Crystal; Space group; Method; Result
La2ZrO5; Pnma; r²SCAN; "unit-cell volume 501.4 Å³; number of formula units Z 4; volume per atom 15.67 Å³"
Ga4Cl7; R-3m, No. 166; r²SCAN; "cell volume (hexagonal axes) 1783 Å³; number of formula units Z 6; volume per atom 27.02 Å³"
A15 Mo3Ga; -; rVV10; unit cell volume (Z = 2) 125.2 Å³
Y2Se3; P42/nmc; r2SCAN+rVV10; conventional cell volume (10 atoms) 252.0 Å³
Ag2Li2ZrO4; C2/m, No. 12; PBEsol; "unit cell volume (18 atoms) 221.4 Å³; volume per atom 12.30 Å³"
KMnO2; I-42d, No. 122; r²SCAN; "volume of the unit cell 231.5 Å³; number of atoms in the cell 16"
Ca2La2Sb2O; I4/mmm, No. 139; r2SCAN+rVV10; "volume of the conventional unit cell 397.9 Å³; number of formula units Z 2"
La2SbH3; P-3m1, No. 164; r²SCAN; "unit cell volume 111.6 Å³; number of atoms in the cell 6; volume per atom 18.60 Å³"
Sr3NbFe2S9; P-3m1, No. 164; OFR2; "unit cell volume 307.1 Å³; number of atoms in the cell 15"
Ti4Zn3Al; Pmmm, No. 47; r²SCAN; "unit cell volume 124.5 Å³; number of atoms in the cell 8; volume per atom 15.56 Å³"
BeCo; Pm-3m, No. 221; PBE; cell volume (2 atoms) 17.61 Å³
Ta3PtN; Pm-3m, No. 221; BEEF-vdW; unit cell volume (Z = 1) 75.48 Å³